DFT results

Q: What does r2SCAN give for Cr2FeNi in Pmmm?
A: The absorption cross section per particle volume (C_abs/V) for a small sphere immersed in water, 400 to 700 nm is 10 μm²/μm³ and the absorption cross section per particle volume (C_abs/V) for a small sphere immersed in water, 700 to 1350 nm is 3.1 μm²/μm³.

Task: estimate the r2SCAN result for Ag5Au2In in Pbam.
Answer: absorption cross section per particle volume (C_abs/V) for a small sphere immersed in water, 400 to 700 nm 28 μm²/μm³ and absorption cross section per particle volume (C_abs/V) for a small sphere immersed in water, 700 to 1350 nm 1.2 μm²/μm³

Q: What does r2SCAN give for Mg4Rh5Sn in P4/mmm?
A: The absorption cross section per particle volume (C_abs/V) for a small sphere immersed in water, 400 to 700 nm is 24 μm²/μm³ and the absorption cross section per particle volume (C_abs/V) for a small sphere immersed in water, 700 to 1350 nm is 6.5 μm²/μm³.

Task: estimate the r2SCAN result for Hf4AlC2 in Cmcm.
Answer: absorption cross section per particle volume (C_abs/V) for a small sphere immersed in water, 400 to 700 nm 14 μm²/μm³ and absorption cross section per particle volume (C_abs/V) for a small sphere immersed in water, 700 to 1350 nm 6.8 μm²/μm³

Task: estimate the r2SCAN result for trigonal La2NiPt3In2 in P3m1.
Answer: absorption cross section per particle volume (C_abs/V) for a small sphere immersed in water, 400 to 700 nm 22 μm²/μm³ and absorption cross section per particle volume (C_abs/V) for a small sphere immersed in water, 700 to 1350 nm 6.4 μm²/μm³

Task: estimate the r2SCAN result for Cu3AsSe4 in I-42m.
Answer: absorption cross section per particle volume (C_abs/V) for a small sphere immersed in water, 400 to 700 nm 14 μm²/μm³ and absorption cross section per particle volume (C_abs/V) for a small sphere immersed in water, 700 to 1350 nm 8.7 μm²/μm³

Q: What does r2SCAN give for tetragonal La2Ni4Sn3Sb in P-4m2?
A: The absorption cross section per particle volume (C_abs/V) for a small sphere immersed in water, 400 to 700 nm is 18 μm²/μm³ and the absorption cross section per particle volume (C_abs/V) for a small sphere immersed in water, 700 to 1350 nm is 8.1 μm²/μm³.

Q: What does r2SCAN+rVV10 give for orthorhombic Mg6IrBi2 in Immm?
A: The absorption cross section per particle volume (C_abs/V) for a small sphere immersed in water, 400 to 700 nm is 11 μm²/μm³ and the absorption cross section per particle volume (C_abs/V) for a small sphere immersed in water, 700 to 1350 nm is 10 μm²/μm³.